Calculated properties

| crystal | space group | theory | remark | result |
|---|---|---|---|---|
| KLiTa2O6 | R3 | MACE-MPA-0 (machine-learned potential) | - | cell volume (hexagonal axes) 385.6 Å³; number of atoms in the cell 30; volume per atom 12.85 Å³ |
| orthorhombic Ca2SrSSe2 | Immm, #71 | SCAN+rVV10 | - | cell volume (12 atoms) 316.8 Å³ |
| Ga2ZnO4 spinel | - | GGA-PBEsol | - | cell volume V (Z = 8) 580.0 Å³; volume per atom 10.36 Å³ |
| orthorhombic PdFeCsF6 | Pmmm, #47 | r2SCAN+U | - | volume of the unit cell (9 atoms) 145.1 Å³ |
| tetragonal Co2Cr2V3Nb | I4mm, #107 | r²SCAN | doubtful | unit-cell volume (16 atoms) 206.0 Å³ |
| orthorhombic SrSe2 | Pnma, #62 | r²SCAN | - | unit cell volume 354.6 Å³; number of atoms in the cell 12 |
| orthorhombic AuZr | Cmcm, #63 | HSE | - | unit-cell volume 162.1 Å³; number of atoms in the cell 8; volume per atom 20.26 Å³ |
| SrCa3Ag6Ga2 | R3m | r2SCAN+SOC | - | conventional cell volume (hexagonal axes) 788.9 Å³; number of formula units Z 3; volume per atom 21.91 Å³ |